DFT results

FeNi6Pt (P4/mmm) / DFT-r2SCAN / computed band gap 0.0 eV
Na2PaHfTe4 (P2/m) / DFT-HSE06 / computed band gap 0.0 eV
TlPb2Ta3O10 (P4/mmm) / DFT-HSE06 / computed band gap 3.1 eV
Ag4Ni4Bi (I4/mmm) / HSE12s / computed band gap 0.0 eV
MgLi2GeS4 (I-42m) / DFT-PBEsol / computed band gap 2.6 eV
AgAlS2 (R-3m) / DFT-HSE06 / computed band gap 2.6 eV [lab value: AgAlS2 (chalcopyrite, I-42d): band gap = 3.13 eV]
YCd5 (F-43m) / DFT-r2SCAN / computed band gap 0.0 eV
Mg2TaCu (I4/mmm) / BLYP / computed band gap 0.0 eV